First-principles data

- ScTi3N4 [Pm-3m], spin-orbit: if heavy: phonons alone in r2SCAN, at 300 K phonon-limited electrical resistivity at 300 K (r2SCAN, including any spin-orbit correction) 18.79 uOhm cm, r2SCAN electron mean free path at 300 K, including any spin-orbit correction 4.2 nm
- Zr₃BeB₅ [P-62m], spin-orbit: if heavy: phonons alone in r2SCAN, at 300 K phonon-limited electrical resistivity at 300 K (r2SCAN, including any spin-orbit correction) 8.96 uOhm cm, r2SCAN electron mean free path at 300 K, including any spin-orbit correction 18.7 nm